According to DFT-r2SCAN, AuRhF₆ (R3̄, rhombohedral) has a phonon entropy at 50 K of 19.2 J/(mol K), a phonon entropy at 100 K of 60.0 J/(mol K), a phonon entropy at 200 K of 139.2 J/(mol K), a phonon entropy at 298 K of 200.8 J/(mol K), a phonon entropy at 600 K of 328.0 J/(mol K) and a phonon entropy at 1000 K of 427.2 J/(mol K).